Computed values

C15 Al$_2$Eu was studied in r²SCAN, where its average QTAIM atomic volume of Eu equals 20.6 Å^3 and its average QTAIM atomic volume of Al equals 22.2 Å^3.
Within r²SCAN, Ti$_2$Ac$_2$O$_7$ (Pnma) is found to have an E$_{form}$ of -3.63 eV per atom.
Within r²SCAN, a ruthenium substitutional on zinc in zinc blende ZnSe (F$\bar{4}$3m) (1-in-16 replacement) is found to have a substitution energy E$_{sub}$ of 3.49 eV.
Ag5(BF4)F4 (I-4) was studied in r²SCAN, where its average electron effective mass equals 0.53 m_0.
Within r²SCAN with HSE06 band edges, a calcium self-interstitial in antiperovskite BiCa$_3$N (Pm$\bar{3}$m) (under the most favorable growth conditions for the defect) (remark: further charges may be stable) is found to have a formation energy (E$_F$ = E$_g$/2) of 3.70 eV.
Within r²SCAN, ThRb$_2$F$_6$ (P$\bar{6}$2m) (absolute temperature 300 K) is found to have a median group speed of heat-carrying modes in the direction of best heat conduction of 1.9 km s⁻¹ and a κ-weighted median phonon lifetime for transport along the most conductive direction of 2.0 ps.
Within r²SCAN+rVV10, ML phosphorene/Al(100) is found to have an unrelaxed interfacial cleavage energy of 0.642 J/m², an interlayer spacing at the contact of 2.584 angstrom, a work function Φ of the contact of 4.438 eV and a vacuum-level shift ΔE$_{vac}$ upon sheet adsorption of 0.188 eV.
Mg$_2$CuF$_6$ (Cmce) was studied in r²SCAN+U, where its unsigned quadrupole coupling constant (QCC) of Mg equals 7.72 MHz and its Mg NQR frequency ν$_{NQR}$ (highest line) equals 2.25 MHz.
Sr3InRhO6 (R-3c) was studied in r²SCAN shifted to the HSE06 gap, where its index of refraction at 589 nm for light polarized perpendicular to the c-axis equals 2.08 and its refractive index along the c axis at 589 nm equals 2.23.
Within HSE06, CoGeTe(001) surface (Pbca) (16.5-Å-thick slab) is found to have a calculated band gap of 0.80 eV. Experiment gives bulk CoGeTe (orthorhombic, Pbca) a band gap of 0.6 eV (approximate).
CaPtGaAl2 (I4mm) was studied in r²SCAN, where its interband imaginary permittivity ε″ at 3 eV equals 11 and its interband imaginary permittivity ε″ at 5 eV equals 6.1.
AlIn$_2$Au$_8$ (Immm) was studied in r²SCAN, where its R at λ = 450 nm equals 66 %, its R at λ = 550 nm equals 69 %, its R at λ = 633 nm equals 71 % and its R at λ = 650 nm equals 72 %.
Within GFN1-xTB (tight binding), Al$_2$In$_2$P$_3$As (R3m) is found to have a volume of 23.7 Å³ per atom.
lithium hydride (R3m) was studied in r²SCAN, where its calculated density equals 0.805 g/cc, its mean nearest-neighbour distance equals 1.997 angstrom, its a-axis lattice constant equals 2.787 angstrom, its c-axis lattice parameter equals 14.62 angstrom and its mean distance between the lithium site and the 6 closest atoms equals 2.019 angstrom. Experiment gives LiH (NaCl type, Fm-3m) a density of 0.769 g/cm³.
Within r²SCAN+rVV10, amorphous Si49Y30Al21 oxynitride with 18% N (remark: a learned potential made the glass; this method failed its lab check; its conductivities tend to be low) is found to have a 600 K thermal conductivity by the Allen-Feldman (AF) method of 1.04 W/(m·K).
Al$_5$AgSe$_8$ (P$\bar{4}$2m) (absolute temperature 600 K) was studied in r²SCAN+rVV10, where its lattice contribution to the thermal conductivity along a within one grain of size 100 nm equals 1.5 W/(m·K), its intragranular κ$_{lat}$ along the b axis (grain size 100 nm) equals 1.5 W/(m·K) and its lattice thermal conductivity along the c axis within a single 100 nm grain equals 0.32 W/(m·K).